First-principles data

crystal & space group & case & functional & DFT-LDA atomic volume [Å³/atom] & E$_{f}$ (LDA) [eV atom⁻¹] \\
\hline
hexagonal AlNiCe & P$\bar{6}$2m & compare: mixture & DFT (LDA) & 17.29 & -0.519 \\
tetragonal Ag$_{3}$Te$_{2}$ & P4/nmm & compare: mixture & DFT (LDA) & 23.30 & 0.046 \\